Simulation summary

Task: estimate the r2SCAN+rVV10 result for C10H9ClCuN2O5 [#12].
Answer: net moment 1.00 μB/formula unit

Q: What does r2SCAN+rVV10 give for MgGaSiAs3 [#17]?
A: The total magnetic moment is 0.00 μB per formula unit.